First-principles data

1. orthorhombic CoGe (Pnma, orthorhombic), -2% (010) biaxial strain: DFT-r2SCAN longest Co–neighbour distance in the first coordination sphere 2.424 Å, lattice strain perpendicular to the (010) planes 3.849 %